BaN2 (barium pernitride) (I4/mmm, No. 139) by r²SCAN -> volume of the conventional unit cell (Z = 2) 110.6 Å³, volume per atom 18.43 Å³
BaSrTi2Sn4O12 (I4mm, No. 107) by PBEsol -> volume of the conventional unit cell 520.0 Å³, number of atoms in the cell 40, volume per atom 13.00 Å³
hafnium ruthenium boride HfRu3B (Pm-3m, No. 221) by r²SCAN -> volume of the conventional unit cell (5 atoms) 68.35 Å³
spinel disodium tungstate by PBEsol -> volume of the conventional unit cell (Z = 8) 761.2 Å³, volume per atom 13.59 Å³
LuTeH (P-6m2) by r²SCAN -> volume of the conventional unit cell 55.00 Å³, number of atoms in the cell 3
bismuth cobalt oxide Bi4Co6O19 (I23, No. 197) by r²SCAN -> volume of the conventional unit cell (Z = 2) 624.7 Å³, volume per atom 10.77 Å³
MgCdSe2 (P-4m2) by HSE06 -> volume of the conventional unit cell 220.8 Å³, number of formula units Z 2
TaSi3C4 (P3m1, No. 156) by PET-MAD-S 1.6 (machine-learned potential) -> volume of the conventional unit cell (16 atoms) 180.5 Å³
Li2TaSbO6 (R-3, No. 148) by r2SCANh -> volume of the conventional unit cell (hexagonal axes, 30 atoms) 311.7 Å³
Ta5TiWCo5 (Cm) by MACE-MPA-0 (machine-learned potential) (remark: not the ground state; doubtful: it relaxed to a cell whose proportions differ from the given one's by over 8%) -> volume of the conventional unit cell 349.5 Å³, number of formula units Z 2
La2Ga3 intermetallic (Cmcm, No. 63) by PBEsol -> volume of the conventional unit cell (20 atoms) 491.6 Å³
ordered Sn0.5Si4.5C (Cm, No. 8) by LDA -> volume of the conventional unit cell (24 atoms) 407.7 Å³, volume per atom 16.99 Å³
CrAl3 intermetallic (I4/mmm, No. 139) by PBEsol (remark: not the ground state) -> volume of the conventional unit cell 229.3 Å³, number of atoms in the cell 16
tin indium telluride SnIn2Te4 (I-4m2, No. 119) by PBEsol -> volume of the conventional unit cell 436.2 Å³, number of formula units Z 2, volume per atom 31.16 Å³
Hg4S2SeTe (I-42m, No. 121) by Stillinger-Weber (force field) -> volume of the conventional unit cell (16 atoms) 445.1 Å³
Y5Sc3 intermetallic (P4mm, No. 99) by r²SCAN -> volume of the conventional unit cell 241.5 Å³, number of atoms in the cell 8
NaLiH4N2 (Fdd2, No. 43) by PET-MAD-S 1.6 (machine-learned potential) -> volume of the conventional unit cell 592.9 Å³, number of formula units Z 8
hafnium iron gold silicide HfFeAuSi2 (I-4m2, No. 119) by HSE06 -> volume of the conventional unit cell 147.4 Å³, number of atoms in the cell 10, volume per atom 14.74 Å³
Sc5Ni intermetallic (C2/m, No. 12) by PET-OMat-S (machine-learned potential) -> volume of the conventional unit cell 260.9 Å³, number of atoms in the cell 12
titanium nickel germanide TiNiGe (Pnma, No. 62) by vdW-DF2 -> volume of the conventional unit cell 179.7 Å³, number of atoms in the cell 12, volume per atom 14.98 Å³
YPtGa2Al4 (P4/mmm) by r²SCAN -> volume of the conventional unit cell 145.4 Å³, number of formula units Z 1, volume per atom 18.17 Å³
InAl4P3As2 (I-4m2) by GFN1-xTB (tight binding) -> volume of the conventional unit cell 452.1 Å³, number of formula units Z 2, volume per atom 22.61 Å³
iridium tin telluride IrSnTe (P21/c, No. 14) by SevenNet-l3i5 (machine-learned potential) -> volume of the conventional unit cell 284.0 Å³, number of formula units Z 4
Ca6SeTe2S3 (C2, No. 5) by r²SCAN -> volume of the conventional unit cell 640.9 Å³, number of formula units Z 2, volume per atom 26.71 Å³